Simulation summary

Within DFT (LDA), Ag$_{2}$Ni$_{3}$Sn$_{2}$ (space group R$\bar{3}$m, no. 166) is found to have a cell volume V (hexagonal axes) of 314.9 Å³ and a number of formula units Z of 3.
Within HSEsol+SOC, Sc4Ni3Sn (space group C2/m) is found to have a cell volume V of 268.6 Å³ and a number of formula units Z of 2.
Within r2SCAN+rVV10, Fe$_{2}$Nb$_{5}$VSe$_{20}$ (space group Pm, no. 6) is found to have a cell volume V (28 atoms) of 610.7 Å³.
Within PET-OMAD-S (machine-learned potential), Sc$_{2}$BAlN$_{4}$ (space group P4/mmm, no. 123) is found to have a cell volume V (Z = 1) of 76.48 Å³.
Ba$_{2}$InTe$_{4}$ (space group P2$_{1}$/m, no. 11) was studied in DFT-r2SCAN, where its cell volume V equals 544.1 Å³, its number of formula units Z equals 2 and its volume per atom equals 38.87 Å³.
Within DFT-r2SCAN, Ba$_{2}$BiRhO$_{6}$ (space group Fm$\bar{3}$m, no. 225) is found to have a cell volume V (Z = 4) of 603.2 Å³.
Within DFT-PBE, Co$_{2}$Pd (space group P$\bar{3}$m1, no. 164) is found to have a cell volume V (Z = 1) of 37.89 Å³.
TiPt$_{2}$S$_{3}$Se$_{3}$ (space group P3m1, no. 156) was studied in HSE06+D3, where its cell volume V (Z = 1) equals 186.5 Å³.
YAu (space group Cmcm, no. 63) was studied in DFT-HSE06, where its cell volume V (Z = 4) equals 191.3 Å³ and its volume per atom equals 23.91 Å³.
Within r2SCAN+U, FeReO$_{5}$ (space group C2/c, no. 15) is found to have a cell volume V (28 atoms) of 441.0 Å³.
Within DFT-r2SCAN, HfTi$_{2}$C$_{3}$ (space group P3m1, no. 156) is found to have a cell volume V (6 atoms) of 84.29 Å³.
Mg5Pt6Al (space group Immm) was studied in r2SCAN+rVV10, where its cell volume V equals 361.4 Å³, its number of atoms in the cell equals 24 and its volume per atom equals 15.06 Å³.
Within DFT-PBE, LuTa4B5 (space group Imma) is found to have a cell volume V (40 atoms) of 501.2 Å³ and a volume per atom of 12.53 Å³.
Within DFT-r2SCAN, ScPdGa$_{4}$ (space group Cmcm, no. 63) is found to have a cell volume V (24 atoms) of 409.2 Å³.
CsNaS (space group P4$_{2}$/mmc, no. 131) was studied in GAM, where its cell volume V equals 232.6 Å³ and its number of formula units Z equals 2.
LuTe (space group P-6m2) was studied in DFT-r2SCAN, where its cell volume V (Z = 1) equals 55.66 Å³.